First-principles data

4H-SiC, phosphorus–magnesium defect pair (P_Si–Mg_Si) | DFT-r2SCAN | E_bind ((Mg_Si-P_Si)^{+} from Mg_Si^{0} + P_Si^{+}, positive if bound) 0.25 eV | E_bind ((Mg_Si-P_Si)^{0} from Mg_Si^{-} + P_Si^{+}, positive if bound) 0.62 eV | E_bind ((Mg_Si-P_Si)^{-} from Mg_Si^{2-} + P_Si^{+}, positive if bound) 0.99 eV
monoclinic Ga2O3, silicon–sulfur defect pair (Si_Ga–S_O) | PBE0 | E_bind ((S_O-Si_Ga)^{3+} from S_O^{2+} + Si_Ga^{+}, positive if bound) -1.23 eV | E_bind ((S_O-Si_Ga)^{+} from S_O^{0} + Si_Ga^{+}, positive if bound) -0.49 eV
alpha-quartz SiO2 [P3221], B on Si's site next to N on O's site | DFT-r2SCAN | E_bind ((B_Si-N_O)^{+} from B_Si^{0} + N_O^{+}, positive if bound) 2.51 eV | E_bind ((B_Si-N_O)^{0} from B_Si^{0} + N_O^{0}, positive if bound) 1.37 eV | E_bind ((B_Si-N_O)^{-} from B_Si^{-} + N_O^{0}, positive if bound) 0.22 eV | E_bind ((B_Si-N_O)^{2-} from B_Si^{-} + N_O^{-}, positive if bound) -1.76 eV
ferroelectric orthorhombic HfO2, strontium–aluminum defect pair (Sr_Hf–Al_Hf) | DFT-HSE06 (remark: the host may rearrange around Al_Hf–Sr_Hf(+3); the host may rearrange around Al_Hf(+1); the host may rearrange around Sr_Hf(+2)) | E_bind ((Al_Hf-Sr_Hf)^{3+} from Al_Hf^{+} + Sr_Hf^{2+}, positive if bound) 0.82 eV
cuprite (Cu2O), magnesium–magnesium defect pair (Mg_Cu–Mg_Cu) | DFT-HSE06 | E_bind (Fermi level at the valence band maximum, positive if bound) 0.14 eV
cubic Y2O3 [Ia-3], Ge on Y's site next to N on O's site | PBE0 (remark: some electrons of Ge_Y–N_O(-3) may be the host's own; some electrons of Ge_Y(-2) may be the host's own) | E_bind ((Ge_Y-N_O)^{3-} from Ge_Y^{2-} + N_O^{-}, positive if bound) 0.12 eV
HfZrO4 [Pc], strontium–lanthanum defect pair (Sr_Hf–La_Zr), an ordered alloy | DFT-r2SCAN (remark: the host may rearrange around La_Zr–Sr_Hf(+2); the host may rearrange around Sr_Hf(+2)) | E_bind ((La_Zr-Sr_Hf)^{2+} from La_Zr^{0} + Sr_Hf^{2+}, positive if bound) 0.14 eV
alpha-GaN, germanium–carbon defect pair (Ge_Ga–C_N) | DFT-HSE06 | E_bind ((C_N-Ge_Ga)^{+} from C_N^{0} + Ge_Ga^{+}, positive if bound) 0.35 eV | E_bind ((C_N-Ge_Ga)^{0} from C_N^{-} + Ge_Ga^{+}, positive if bound) 0.98 eV
θ-Al2O3, vacancy–silicon defect pair (Vac_Al–Si_Al) | DFT-HSE06 (remark: the host may rearrange around Si_Al–v_Al(+1)) | E_bind ((Si_Al-Vac_Al)^{+} from Si_Al^{+} + Vac_Al^{0}, positive if bound) -0.16 eV
zincblende GaAs [F-43m], vacancy–sulfur defect pair (Vac_As–S_As) | DFT-HSE06 (remark: S_As–v_As can rearrange into a lower defect; v_As can rearrange into a lower defect) | E_bind ((S_As-Vac_As)^{2+} from S_As^{+} + Vac_As^{+}, positive if bound) -0.07 eV